With r2SCAN, we obtain for La1 O4 Pt2 in #88 an absorption of a small sphere in water (400 to 700 nm) of 4.8 μm²/μm³ and an absorption of a small sphere in water (700 to 1350 nm) of 23 μm²/μm³.
Calculations on La4 Pd1 S7 in #12 with r2SCAN yield an absorption of a small sphere in water (400 to 700 nm) of 4.1 μm²/μm³ and an absorption of a small sphere in water (700 to 1350 nm) of 2.4 μm²/μm³.
Calculations on Ta15Nb in Cmmm with r2SCAN yield an absorption of a small sphere in water (400 to 700 nm) of 19 μm²/μm³ and an absorption of a small sphere in water (700 to 1350 nm) of 3.5 μm²/μm³.
Calculations on Au6 Ba2 Si3 in #189 with r2SCAN yield an absorption of a small sphere in water (400 to 700 nm) of 21 μm²/μm³ and an absorption of a small sphere in water (700 to 1350 nm) of 6.3 μm²/μm³.
Calculations on Cu1 Sc1 Si1 in #11 with r2SCAN yield an absorption of a small sphere in water (400 to 700 nm) of 13 μm²/μm³ and an absorption of a small sphere in water (700 to 1350 nm) of 4.0 μm²/μm³.
With r²SCAN+rVV10, we obtain for simple cubic antimony an absorption of a small sphere in water (400 to 700 nm) of 2.7 μm²/μm³ and an absorption of a small sphere in water (700 to 1350 nm) of 0.81 μm²/μm³.
With r2SCAN, we obtain for Nb11W in Immm an absorption of a small sphere in water (400 to 700 nm) of 12 μm²/μm³ and an absorption of a small sphere in water (700 to 1350 nm) of 4.6 μm²/μm³.
With r2SCAN, we obtain for Cr4 Nb1 Ti1 in #216 an absorption of a small sphere in water (400 to 700 nm) of 8.3 μm²/μm³ and an absorption of a small sphere in water (700 to 1350 nm) of 2.2 μm²/μm³.